First-principles data

When Ag2CuSn in #31 is calculated with DFT-PBEsol, the cell volume V (Z = 2) is 134.2 Å³.
When NaAgZnSnS4 in I-4 is calculated with B3LYP, the cell volume V (Z = 2) is 401.2 Å³.